## ZnGaInO₄ (P2/m, No. 10), nearest-neighbor Va(Zn)–Si(Ga) pair, compositionally ordered alloy
r2SCAN meta-GGA results
metastable (1+/0) level relative to the valence band maximum: -0.20 eV
metastable (0/1-) level relative to the valence band maximum: 0.16 eV

## wurtzite AlN (P63mc), B on Al's site next to interstitial H
r2SCAN meta-GGA results
metastable (1+/0) level relative to the valence band maximum: 3.72 eV
metastable (0/1-) level relative to the valence band maximum: 2.94 eV

## low quartz (SiO₂), nearest-neighbor Naᵢ–Hf(Si) pair
HSE06 hybrid DFT results
metastable (1+/0) level relative to the valence band maximum: 6.83 eV
metastable (1+/0) level's depth below the conduction band minimum: 0.95 eV

## β-Ga₂O₃, nearest-neighbor S(O)–Fe(Ga) pair
HSE06 hybrid DFT results
metastable (3+/2+) level relative to the valence band maximum: 0.71 eV
metastable (3+/2+) level's depth below the conduction band minimum: 3.47 eV
metastable (2+/1+) level relative to the valence band maximum: 1.79 eV
metastable (2+/1+) level's depth below the conduction band minimum: 2.39 eV
metastable (1+/0) level relative to the valence band maximum: 1.38 eV
metastable (1+/0) level's depth below the conduction band minimum: 2.80 eV

## cubic In₂O₃, nearest-neighbor Hᵢ–Va(In) pair
r2SCAN meta-GGA results
remark: the host may rearrange around v_In–H_i(+1)
metastable (1+/0) level relative to the valence band maximum: 0.92 eV

## cubic GaSb, nearest-neighbor Va(Sb)–Zn(Ga) pair
HSE06 hybrid DFT results
remark: the host may rearrange around Zn_Ga–v_Sb(-2)
metastable (1-/2-) level relative to the valence band maximum: 0.45 eV
metastable (1-/2-) level's depth below the conduction band minimum: 0.31 eV

## zincblende ZnS, nearest-neighbor Va(S)–Va(S) pair
r2SCAN meta-GGA results
metastable (4+/3+) level relative to the valence band maximum: 0.38 eV
metastable (3+/2+) level relative to the valence band maximum: -0.06 eV
metastable (2+/1+) level relative to the valence band maximum: 1.64 eV
metastable (1+/0) level relative to the valence band maximum: 0.72 eV
metastable (0/1-) level relative to the valence band maximum: 2.43 eV
metastable (1-/2-) level relative to the valence band maximum: 2.21 eV